r2SCAN run on Sc2SnN in No. 71 finished: lowest optical-branch frequency at the BZ center (negative for an imaginary mode) = -40.78 1/cm
r2SCAN run on Y2CuS4 in No. 11 finished: plasma frequency = 3.23 eV, rms electron group velocity at EF = 10.1 ×10⁵ m/s, electrical resistivity times electron MFP = 47.4 ×10⁻¹⁶ Ω m², lowest free-carrier plasma energy = 0.10 eV, maximum Drude plasma frequency = 5.60 eV, ρλ along the most favorable axis = 15.8 ×10⁻¹⁶ Ω m²
r2SCAN run on La2PtAl6Ge4 in R-3m finished: mean Bader charge on lanthanum atoms = 1.48 e, mean Bader charge on platinum atoms = -4.45 e, mean Bader charge on aluminum atoms = 1.81 e, mean Bader charge on germanium atoms = -2.34 e
PBEsol run on Fe3Co3Ni4 in No. 156 finished: mean density of states in a window of roughly ±0.2 eV centred on EF = 1.162 states/eV per atom, DOS spin polarization near EF = -46.56 %, highest spin moment of any atom = 2.322 Bohr magnetons
r2SCAN run on FeAl6 in No. 63 finished: g(EF) = 0.33 per eV per atom
r2SCAN, intrinsic part, bands filled at 300 K run on Ta5Al3B in No. 193 finished: r2SCAN spin Hall conductivity with spin polarization parallel to the spin current = 118 ħ/e S/cm, spin Hall conductivity σSH from the r2SCAN meta-GGA = -963 ħ/e S/cm
r2SCAN+SOC run on Ta2Co2AlSb in No. 122, p-type transport (remark: The undoped crystal's own electrons and holes change the coefficient by 10 μV/K or more up to 10¹⁹ per cm³ at 900 K, and the second set's often at heavier doping and lower temperature too. Those values hang on the gap, and on giving electrons and holes the same relaxation time. HSE06 gives these bands a gap of 1.31 eV) finished: S (900 K, doping 1e+18 cm⁻³) = 319 μV/K, S (900 K, doping 1e+19 cm⁻³) = 597 μV/K, S (900 K, doping 1e+20 cm⁻³) = 412 μV/K, S (900 K, doping 1e+21 cm⁻³) = 229 μV/K
r2SCAN+U+rVV10 shifted to the HSE06 gap run on Na2MoBr6 in No. 148 finished: calculated E_onset − Eg = 0.33 eV, direct absorption onset at α = 10 μm⁻¹ = 1.84 eV, linear absorption coefficient (direct transitions, 589 nm) = 13 per μm, η_max of an ideal 0.5 μm thick solar cell (direct transitions only) = 23.3 %
r2SCAN run on V2WOs in No. 225 finished: real part of the dielectric function at 633 nm = 5.2, imaginary part of the dielectric function at 633 nm = 29
r2SCAN run on CuInS2 in No. 62 finished: DOS-weighted average of E − E_VBM over occupied S 3p states = -3.26 eV
r2SCAN run on PtAuGa4 in No. 123 finished: Pt 5d electron count per atom (filled states) = 8.9, platinum 5d band centre (filled states only, Fermi level at zero) = -4.10 eV, Au 5d electron count per atom (filled states) = 9.5, gold 5d band centre (filled states only, Fermi level at zero) = -5.69 eV, Ga 4s electron count per atom (filled states) = 1.2, gallium 4s band centre (filled states only, Fermi level at zero) = -6.60 eV
r2SCAN run on Ca2YBiO6 in R3, at 600 K finished: a-axis lattice thermal conductivity = 3.9 W/m·K, b-direction phonon thermal conductivity kph = 3.9 W/m·K, c-axis phonon thermal conductivity kph = 3.5 W/m·K
r2SCAN+U run on NaMn(SO4)2 in No. 12 finished: total magnetic moment per atom = 0.0 μ_B/atom
LDA run on Na2CN2 in No. 12 finished: calculated Eg (direct) = 3.232 eV
r2SCAN with HSE06 band edges run on ZnTe(001) contacted by Zr (remark: this method failed a lab check: a barrier's change between two contacts on one III–V crystal; this method failed a lab check: a barrier's change between two nitrides or other such compounds on Si or Ge) finished: n-type barrier height = 1.07 eV, p-type barrier height = 0.886 eV
PBEsol run on LiNbFeSn in No. 216, +0.5% equibiaxial strain in (001) finished: calculated Eg (direct) = 1.297 eV